{"compound": "Ce4CNH2", "space_group": "P2/m, monoclinic", "method": "DFT-r2SCAN", "carbon electric field gradient (V_zz) [×10²¹ V/m²]": -0.12, "EFG asymmetry parameter η at the C site": 0.93, "nitrogen electric field gradient (V_zz) [×10²¹ V/m²]": -0.19, "EFG asymmetry parameter η at the N site": 0.23, "N quadrupolar coupling constant C_Q (absolute value) [MHz]": 0.095, "highest ν_NQR(N) [MHz]": 0.076}
{"compound": "Ag1 Cu5 Pd4", "space_group": "P4/mmm, tetragonal", "method": "DFT-r2SCAN", "silver electric field gradient (V_zz) [×10²¹ V/m²]": -3.22, "EFG asymmetry parameter η at the Ag site": 0.00}